{"compound": "YSi3N5", "space_group": "P212121", "method": "r²SCAN", "m_e* along c [mₑ]": 2.6, "m_e*[100] [mₑ]": 2.7, "electron effective mass along the b axis [mₑ]": 4.3}
{"compound": "GaPdTe₄", "space_group": "P1̄, triclinic", "method": "PET-OMat-S (machine-learned potential)", "average volume per atom [A^3/atom]": 26.3}
{"compound": "AlGa₂Hf₂", "space_group": "Fdd2, orthorhombic", "method": "r²SCAN", "mean Bader charge on hafnium atoms [e]": 1.23, "mean Bader charge on gallium atoms [e]": -1.47, "mean Bader charge on aluminum atoms [e]": 0.49}
{"compound": "BiTeO₃I", "space_group": "P2₁/c, monoclinic", "system": "(110) facet, O-terminated, with O (out of TeO₂), Te, TeO (out of TeO₂) and O beneath", "method": "r2SCAN+rVV10", "isotropic part of the surface stress tensor (positive for tension) [N/m]": 0.0}
{"compound": "Mg(0001) on VC(001) (rock salt structure)", "method": "r2SCAN+rVV10", "interfacial work of separation [J m⁻²]": 1.97, "work of adhesion (limited to the metal's work of cohesion) [J m⁻²]": 1.33, "Young–Dupré contact angle [deg]": 0, "interfacial distance [angstrom]": 2.11}
{"compound": "Ag₂CaSiSeS₃", "space_group": "P1, triclinic", "method": "GGA-PBEsol", "formation enthalpy [eV atom⁻¹]": -0.79}
{"compound": "CaPd2GeSi", "space_group": "I4mm", "system": "Al substituting for Si, 1 in 5", "method": "HSE", "energy of substitution [eV]": -0.03}
{"compound": "BaPdGa2Ge", "space_group": "I4mm", "method": "r²SCAN", "ρ × λ (worst axis) [×10⁻¹⁶ Ω m²]": 22.0}
{"compound": "RhS₄", "space_group": "P2₁/c, monoclinic", "method": "r2SCAN+rVV10", "avg. Bader vol. (Rh) [Å3]": 13.9, "avg. Bader vol. (S) [Å3]": 20.5}
{"compound": "MgO", "space_group": "Fm-3m", "system": "on the r2SCAN structure", "observed": "band gap = 7.5 eV (rocksalt, approximate value)", "method": "G₀W₀@PBE", "calculated energy gap [eV]": 7.63}
{"compound": "RbLuGeSe3", "space_group": "P21/m", "method": "HSE", "calculated direct band gap [eV]": 1.61, "bandgap calculated with spin–orbit coupling (SOC) [eV]": 1.52}
{"compound": "Pd₃Ni", "space_group": "Cmmm, orthorhombic", "system": "on the lattice of PtPd3", "method": "HSE", "magnetic moment per atom [μB per atom]": 0.56}